DFT results

r2SCAN+U+rVV10 predicts that Cr2O5 (Pmmn) has an isochoric heat capacity (50 K) of 18.2 J/(mol K), an isochoric heat capacity (100 K) of 47.6 J/(mol K), an isochoric heat capacity (200 K) of 93.8 J/(mol K), an isochoric heat capacity (298 K) of 120.4 J/(mol K), an isochoric heat capacity (600 K) of 154.7 J/(mol K) and an isochoric heat capacity (1000 K) of 166.6 J/(mol K).
r2SCAN+rVV10 gives AlKH4P4O14 (No. 2) an isochoric heat capacity (50 K) of 50 J/(mol K), an isochoric heat capacity (100 K) of 125 J/(mol K), an isochoric heat capacity (200 K) of 245 J/(mol K), an isochoric heat capacity (298 K) of 329 J/(mol K), an isochoric heat capacity (600 K) of 466 J/(mol K) and an isochoric heat capacity (1000 K) of 533 J/(mol K).
r2SCAN predicts that InScLa2O6 (No. 14) has an isochoric heat capacity (50 K) of 37 J/(mol K), an isochoric heat capacity (100 K) of 94 J/(mol K), an isochoric heat capacity (200 K) of 170 J/(mol K), an isochoric heat capacity (298 K) of 205 J/(mol K), an isochoric heat capacity (600 K) of 237 J/(mol K) and an isochoric heat capacity (1000 K) of 245 J/(mol K).
r2SCAN predicts that BaC4O4 (No. 140) has an isochoric heat capacity (50 K) of 32.4 J/(mol K), an isochoric heat capacity (100 K) of 68.4 J/(mol K), an isochoric heat capacity (200 K) of 106.2 J/(mol K), an isochoric heat capacity (298 K) of 131.4 J/(mol K), an isochoric heat capacity (600 K) of 178.2 J/(mol K) and an isochoric heat capacity (1000 K) of 202.5 J/(mol K).
r2SCAN gives WAlYO6 (No. 163) an isochoric heat capacity (50 K) of 21.6 J/(mol K), an isochoric heat capacity (100 K) of 58.5 J/(mol K), an isochoric heat capacity (200 K) of 123.3 J/(mol K), an isochoric heat capacity (298 K) of 162.0 J/(mol K), an isochoric heat capacity (600 K) of 204.3 J/(mol K) and an isochoric heat capacity (1000 K) of 216.9 J/(mol K).
r2SCAN predicts that Zr2Pd2InBi (I-42d) has an isochoric heat capacity (50 K) of 51.0 J/(mol K), an isochoric heat capacity (100 K) of 106.2 J/(mol K), an isochoric heat capacity (200 K) of 136.8 J/(mol K), an isochoric heat capacity (298 K) of 143.4 J/(mol K), an isochoric heat capacity (600 K) of 148.2 J/(mol K) and an isochoric heat capacity (1000 K) of 148.8 J/(mol K).
r2SCAN+rVV10 gives In4As3P (Pmm2) an isochoric heat capacity (50 K) of 69.6 J/(mol K), an isochoric heat capacity (100 K) of 128.0 J/(mol K), an isochoric heat capacity (200 K) of 174.4 J/(mol K), an isochoric heat capacity (298 K) of 187.2 J/(mol K), an isochoric heat capacity (600 K) of 196.0 J/(mol K) and an isochoric heat capacity (1000 K) of 198.4 J/(mol K).
r2SCAN+rVV10 gives 4H-SnS2 (No. 186) an isochoric heat capacity (50 K) of 15.3 J/(mol K), an isochoric heat capacity (100 K) of 37.5 J/(mol K), an isochoric heat capacity (200 K) of 60.6 J/(mol K), an isochoric heat capacity (298 K) of 67.8 J/(mol K), an isochoric heat capacity (600 K) of 72.9 J/(mol K) and an isochoric heat capacity (1000 K) of 74.1 J/(mol K). As measured, SnS2 (P-3m1) has a heat capacity of 70.1 J/(mol K) (298.15 K).
r2SCAN+rVV10 predicts that PdF5 (No. 15) has an isochoric heat capacity (50 K) of 26.4 J/(mol K), an isochoric heat capacity (100 K) of 58.8 J/(mol K), an isochoric heat capacity (200 K) of 99.0 J/(mol K), an isochoric heat capacity (298 K) of 119.4 J/(mol K), an isochoric heat capacity (600 K) of 140.4 J/(mol K) and an isochoric heat capacity (1000 K) of 146.4 J/(mol K).
r2SCAN+rVV10 gives BeK2Rb2As2 (No. 166) an isochoric heat capacity (50 K) of 92.4 J/(mol K), an isochoric heat capacity (100 K) of 132.3 J/(mol K), an isochoric heat capacity (200 K) of 155.4 J/(mol K), an isochoric heat capacity (298 K) of 163.8 J/(mol K), an isochoric heat capacity (600 K) of 170.8 J/(mol K) and an isochoric heat capacity (1000 K) of 172.9 J/(mol K).
r2SCAN+rVV10 gives AgYCaTe3 (No. 62) an isochoric heat capacity (50 K) of 73.8 J/(mol K), an isochoric heat capacity (100 K) of 120.6 J/(mol K), an isochoric heat capacity (200 K) of 141.0 J/(mol K), an isochoric heat capacity (298 K) of 145.8 J/(mol K), an isochoric heat capacity (600 K) of 148.8 J/(mol K) and an isochoric heat capacity (1000 K) of 149.4 J/(mol K).
r2SCAN+U predicts that CrMnY2O6 (No. 14) has an isochoric heat capacity (50 K) of 20 J/(mol K), an isochoric heat capacity (100 K) of 68 J/(mol K), an isochoric heat capacity (200 K) of 150 J/(mol K), an isochoric heat capacity (298 K) of 193 J/(mol K), an isochoric heat capacity (600 K) of 233 J/(mol K) and an isochoric heat capacity (1000 K) of 243 J/(mol K).
r2SCAN gives Fe2EuP2 (No. 139) an isochoric heat capacity (50 K) of 29.5 J/(mol K), an isochoric heat capacity (100 K) of 64.0 J/(mol K), an isochoric heat capacity (200 K) of 99.5 J/(mol K), an isochoric heat capacity (298 K) of 112.0 J/(mol K), an isochoric heat capacity (600 K) of 121.5 J/(mol K) and an isochoric heat capacity (1000 K) of 123.5 J/(mol K).
r2SCAN+U predicts that Mg2MnP2O8 (No. 14) has an isochoric heat capacity (50 K) of 26 J/(mol K), an isochoric heat capacity (100 K) of 82 J/(mol K), an isochoric heat capacity (200 K) of 164 J/(mol K), an isochoric heat capacity (298 K) of 213 J/(mol K), an isochoric heat capacity (600 K) of 282 J/(mol K) and an isochoric heat capacity (1000 K) of 307 J/(mol K).
r2SCAN+rVV10 predicts that CrGeTe3 (No. 148) has an isochoric heat capacity (50 K) of 49.5 J/(mol K), an isochoric heat capacity (100 K) of 88.0 J/(mol K), an isochoric heat capacity (200 K) of 112.5 J/(mol K), an isochoric heat capacity (298 K) of 119.0 J/(mol K), an isochoric heat capacity (600 K) of 123.0 J/(mol K) and an isochoric heat capacity (1000 K) of 124.0 J/(mol K).
r2SCAN predicts that KGaSe2O8 (No. 12) has an isochoric heat capacity (50 K) of 48 J/(mol K), an isochoric heat capacity (100 K) of 107 J/(mol K), an isochoric heat capacity (200 K) of 179 J/(mol K), an isochoric heat capacity (298 K) of 220 J/(mol K), an isochoric heat capacity (600 K) of 270 J/(mol K) and an isochoric heat capacity (1000 K) of 288 J/(mol K).
r2SCAN+rVV10 gives Y2GeTe4 (C2/m) an isochoric heat capacity (50 K) of 91.7 J/(mol K), an isochoric heat capacity (100 K) of 143.5 J/(mol K), an isochoric heat capacity (200 K) of 165.9 J/(mol K), an isochoric heat capacity (298 K) of 170.8 J/(mol K), an isochoric heat capacity (600 K) of 173.6 J/(mol K) and an isochoric heat capacity (1000 K) of 174.3 J/(mol K).
r2SCAN+rVV10 predicts that NaI·2H2O (P-1) has an isochoric heat capacity (50 K) of 40.0 J/(mol K), an isochoric heat capacity (100 K) of 72.0 J/(mol K), an isochoric heat capacity (200 K) of 108.0 J/(mol K), an isochoric heat capacity (298 K) of 126.4 J/(mol K), an isochoric heat capacity (600 K) of 148.0 J/(mol K) and an isochoric heat capacity (1000 K) of 163.2 J/(mol K).
r2SCAN predicts that MgBaPF (No. 129) has an isochoric heat capacity (50 K) of 22.0 J/(mol K), an isochoric heat capacity (100 K) of 53.2 J/(mol K), an isochoric heat capacity (200 K) of 82.4 J/(mol K), an isochoric heat capacity (298 K) of 91.2 J/(mol K), an isochoric heat capacity (600 K) of 97.6 J/(mol K) and an isochoric heat capacity (1000 K) of 98.8 J/(mol K).
r2SCAN+U gives WP3O9 (No. 9) an isochoric heat capacity (50 K) of 36 J/(mol K), an isochoric heat capacity (100 K) of 84 J/(mol K), an isochoric heat capacity (200 K) of 156 J/(mol K), an isochoric heat capacity (298 K) of 203 J/(mol K), an isochoric heat capacity (600 K) of 273 J/(mol K) and an isochoric heat capacity (1000 K) of 303 J/(mol K).
r2SCAN predicts that LaTeO4F (No. 12) has an isochoric heat capacity (50 K) of 40.6 J/(mol K), an isochoric heat capacity (100 K) of 80.5 J/(mol K), an isochoric heat capacity (200 K) of 120.4 J/(mol K), an isochoric heat capacity (298 K) of 140.0 J/(mol K), an isochoric heat capacity (600 K) of 162.4 J/(mol K) and an isochoric heat capacity (1000 K) of 170.1 J/(mol K).
r2SCAN gives Au2MgF8 (No. 14) an isochoric heat capacity (50 K) of 58 J/(mol K), an isochoric heat capacity (100 K) of 119 J/(mol K), an isochoric heat capacity (200 K) of 190 J/(mol K), an isochoric heat capacity (298 K) of 226 J/(mol K), an isochoric heat capacity (600 K) of 260 J/(mol K) and an isochoric heat capacity (1000 K) of 268 J/(mol K).
r2SCAN predicts that A-type Eu2O3 has an isochoric heat capacity (50 K) of 22.5 J/(mol K), an isochoric heat capacity (100 K) of 53.0 J/(mol K), an isochoric heat capacity (200 K) of 90.5 J/(mol K), an isochoric heat capacity (298 K) of 106.5 J/(mol K), an isochoric heat capacity (600 K) of 119.5 J/(mol K) and an isochoric heat capacity (1000 K) of 123.0 J/(mol K). Experimentally, Eu2O3 (Ia-3) has a heat capacity of 122.2 J/(mol K) (298 K).
r2SCAN+rVV10 gives Ca4As2Se (Fd-3m) an isochoric heat capacity (50 K) of 54.6 J/(mol K), an isochoric heat capacity (100 K) of 116.2 J/(mol K), an isochoric heat capacity (200 K) of 155.4 J/(mol K), an isochoric heat capacity (298 K) of 165.9 J/(mol K), an isochoric heat capacity (600 K) of 172.2 J/(mol K) and an isochoric heat capacity (1000 K) of 173.6 J/(mol K).